DFT results

Calculations on hexagonal Sc2CrCo3 (P63/mmc) with r²SCAN (remark: metallic, and in good metals electrons carry most of the heat) yield a bulk-to-shear modulus ratio of 3.40, a longitudinal sound velocity of 5.03 km/s, a transverse acoustic velocity of 2.31 km/s, an average speed of sound of 2.61 km/s, a Debye temperature θD of 318 K and a minimal lattice thermal conductivity (k_min) of 0.90 W/(m·K).

With r²SCAN, we obtain for rhombohedral Sc3MnRh4 (R-3m) a Sc 3d projected DOS at the Fermi level (states/eV per Sc atom) of 0.19, a Mn 3d projected DOS at the Fermi level (states/eV per Mn atom) of 0.11 and a Rh 4d projected DOS at the Fermi level (states/eV per Rh atom) of 0.12.

With r²SCAN, we obtain for Sm3FeAlS7 (P63) a mean force-constant self-term for Sm of 118 N/m, a mean force-constant self-term for Fe of 67 N/m, a mean force-constant self-term for Al of 219 N/m and a mean force-constant self-term for S of 122 N/m.

With r²SCAN, we obtain for monoclinic MnZn6Ga2 (C2/m) a stiffness coefficient c44 of 18.0 GPa, a stiffness coefficient c55 of 19.0 GPa, a stiffness coefficient c66 of 19.4 GPa, a stiffness coefficient c15 of -2.0 GPa, a stiffness coefficient c25 of -0.8 GPa and a stiffness coefficient c35 of -2.2 GPa.

With r2SCAN + spin-orbit coupling, we obtain for orthorhombic Cu2HgGeSe2S2 (Fmm2) (remark: The undoped crystal's own electrons and holes change the coefficient by 10 μV/K or more up to 10¹⁸ per cm³ at 300 K, up to 10¹⁹ at 600 K and up to 10²⁰ at 900 K, and the second set's often at heavier doping and lower temperature too. Those values, of which some even have their sign reversed, hang on the gap, and on giving electrons and holes the same relaxation time. r2SCAN usually makes a gap too narrow. HSE06 gives these bands a gap of 0.81 eV) a ratio of c-axis electrical conductivity to relaxation time at 300 K without doping of 0.041 ×10¹⁸ per Ω m s, a ratio of c-axis electrical conductivity to relaxation time at 600 K without doping of 0.64 ×10¹⁸ per Ω m s and a ratio of c-axis electrical conductivity to relaxation time at 900 K without doping of 1.9 ×10¹⁸ per Ω m s.

Calculations on orthorhombic CsHo2Ag3Te5 (Cmcm) with r2SCAN+rVV10 yield an n-type DOS effective mass of 0.81 m₀, a NC (300 K) of 1.8e+19 per cm³, a CB1–CB2 separation of 0.00 eV, an effective hole mass of 0.38 m₀, a valence band DOS mass of 0.49 m₀ and an effective density of states in the valence band at 300 K of 8.6e+18 per cm³.

With r²SCAN, we obtain for Sr4Sb2O9 (P21/c) a cell volume per atom of 14 Å^3/atom.

With r²SCAN, we obtain for rhombohedral ScCr2GeS6 (R3) a cell volume per atom of 19 Å^3/atom.

With r²SCAN, we obtain for LaCr4Al8 (I4/mmm) a La 5d projected DOS at the Fermi level (states/eV per La atom) of 0.39, a La 4f projected DOS at the Fermi level (states/eV per La atom) of 0.048, a Cr 3d projected DOS at the Fermi level (states/eV per Cr atom) of 0.37 and an Al 3p projected DOS at the Fermi level (states/eV per Al atom) of 0.13.

With r²SCAN, we obtain for cubic Nb6IrSn (Pm-3) an average atomic basin volume of niobium from Bader analysis of 16.1 Å3, an average atomic basin volume of iridium from Bader analysis of 24.0 Å3 and an average atomic basin volume of tin from Bader analysis of 21.9 Å3.

Calculations on monoclinic LaAu3C3 (P2/m) with r²SCAN yield a cell volume per atom of 19 Å^3/atom.

With mBEEF, we obtain for orthorhombic TiB (Pnma) (+2.4% (010) biaxial strain) a density of states N(E) averaged over approximately EF ± 0.2 eV of 0.497 states/eV per atom.

With r2SCAN+rVV10, we obtain for P2/c YTaO4(010) deposited on P-3m1 Pr2O2S(0001) an interfacial work of separation of 1.18 J/m^2, a shortest distance across the interface of 2.30 Å and an interface dipole potential of 0.84 eV.

With GGA-PBEsol, we obtain for Al4SiO8 (C2/m) (-2.4% biaxial strain in the (001) plane) a calculated direct band gap of 4.972 eV. Experimentally, unstrained Al4SiO8 (mullite, Pbam) has a band gap of 7.7 eV (single crystal, 2:1-mullite).

With r2SCAN+rVV10, we obtain for orthorhombic NbOF3 (Cmcm) a magnitude of the O quadrupole coupling constant of 1.25 MHz and a highest nuclear quadrupole resonance frequency of oxygen of 0.343 MHz.

Calculations on tetragonal LaCu2AlSi (P4/nmm) with r²SCAN yield an unscreened Drude plasma energy of 4.94 eV, a minimum unscreened plasma energy over polarizations of 4.63 eV, a lowest plasmon energy of 14.45 eV, a solar absorptance αs (opaque) of 43 %, a daylight transmission at 10 nm thickness of 29 % and a width of the hyperbolic frequency range of 0.00 eV.

With GGA-PBEsol, we obtain for rhombohedral Al6BAs7 (R3m) a lowest zone-center optical phonon frequency (negative if imaginary) of 39.21 cm-1 and a lattice thermal conductivity perpendicular to the c axis at 300 K of 20.70 W/(m·K).

Calculations on R-3m Bi2Te3(0001) deposited on Pnma MoO3(100) with r2SCAN+rVV10 yield an interfacial work of separation of 0.24 J/m^2, a shortest distance across the interface of 3.28 Å and an interface dipole potential of -1.27 eV.

With GGA-PBEsol, we obtain for the point defect P_{S} (site 3 of 5) in a sheet of Mo3S5Te (on 1 of 15 sublattice sites) a net spin magnetisation per cell of 1 Bohr magnetons and a highest spin moment of any atom of 0.205 Bohr magnetons.

With r²SCAN, we obtain for tetragonal CuAuAl4 (P4/mmm) a L* (CIELAB colour) of 65, a CIELAB a* of 6, a b* value of -21 and a C* value in CIELAB color space of 22.

Calculations on tetragonal Rh8Pd (I4/mmm) with r²SCAN yield a D_calc of 12.38 g/cm3, a ΔE vs. competing phases of 35 meV per atom, an atomization energy per atom of 5.26 eV atom⁻¹ and a Fermi-level density of states of 1.40 per eV per atom.

With r2SCAN+U shifted to the HSE06 gap, we obtain for tetragonal YMnO4 (I41/amd) a real part of the refractive index at 589 nm with the electric field perpendicular to c of 2.09 and a refractive index for 589 nm light polarised parallel to the c-axis of 2.32.

Calculations on the (001) surface of tetragonal Sr5TeSe4 (I4/m) (outermost layer Sr5TeSe4, subsurface Sr5TeSe4) with r2SCAN+rVV10 yield an azimuthally averaged tensile surface stress of 0.7 N/m.

Calculations on C15b HfNi5 with r²SCAN yield a number of electrons in occupied 5d states per Hf atom of 3.3, an occupied Hf 5d band centre relative to EF of -2.87 eV, a number of electrons in occupied 3d states per Ni atom of 8.8 and an occupied Ni 3d band centre relative to EF of -2.05 eV.